DFT results

At the r²SCAN+rVV10 level, Co2AlSi (P21) (remark: another spin order may be lower) shows a total magnetic moment per formula unit of 1.05 μB.

At the r²SCAN level, Mg15Hf48ZnN16 (Fmm2) shows a total magnetic moment per formula unit of 0.00 μB.

According to HSE, tetragonal CuKO (I4/mmm, #139) has a total magnetic moment per formula unit of 0.00 μB.

At the r²SCAN level, cubic SnCo2Sc (Fm-3m, #225) shows a total magnetic moment per formula unit of 0.00 μB.

At the GGA-PBEsol level, cubic Na2BeC2N4 (Pn-3m, #224) shows a total magnetic moment per formula unit of 0.00 μB.

According to optB86b-vdW, ThPa2Te9 (P21/c) has a total magnetic moment per formula unit of 0.00 μB.

According to GGA-PBE, trigonal FeMnTe2 (P-3m1, #164) (remark: another spin order may be lower) has a total magnetic moment per formula unit of 4.98 μB.

At the HSE level, KBaBi (P63/mmc) shows a total magnetic moment per formula unit of 0.00 μB.